KAgGe2H6 (space group Pm, no. 6) / DFT-LDA (remark: doubtful: it relaxed to a cell whose proportions differ from the given one's by over 8%) / mean atomic volume: 14.7 Å³/atom
Ca3GaGe3 (space group Imm2, no. 44) / r2SCAN meta-GGA / elastic tensor component C44: 27.4 GPa / elastic tensor component C55: 32.3 GPa / elastic tensor component C66: 40.9 GPa
Zn6S2TeSe3 (space group P1), -1.5% uniaxial strain along [001] / mBEEF / computed energy band gap: 2.10 eV
Ca2Sn (space group Pnma) / r2SCAN meta-GGA / distance between the nearest calcium and tin atoms: 3.14 Å
RbCdPO4 (space group P21/m) / r2SCAN meta-GGA / energy above the convex hull: 0.0 meV per atom / cohesion energy: 4.55 eV atom⁻¹ / density: 4.43 g cm⁻³
Cu2Al2SeS3 (space group C2, no. 5), Cu-site Mg / HSE06 hybrid DFT / (+1/−1) CTL above the VBM: 2.42 eV / (+1/−1) CTL below the CBM: 0.43 eV
InGaAl3Sb5 (space group Imm2, no. 44) / PET-OMAD-S (machine-learned potential) / G_VRH: 26.18 GPa / VRH Young's modulus: 66.49 GPa / Poisson's ratio (Hill): 0.270 / Vickers hardness (empirical model): 3.953 GPa / polycrystalline longitudinal sound velocity: 4.146 km s⁻¹ / transverse sound velocity vt of the polycrystalline aggregate: 2.327 km s⁻¹
BaYPuO6 (space group P-31c, no. 163) / r2SCAN meta-GGA / formation enthalpy: -3.03 eV atom⁻¹